Simulation summary

| compound | method | zero-spin state above the triplet [eV] |
|---|---|---|
| NV defect (q = −1) in 3C-SiC with one Sn atom in a back position and strain components of −2%, +2% and 0% | r2SCAN energies of spin-polarised determinants | 0.14 |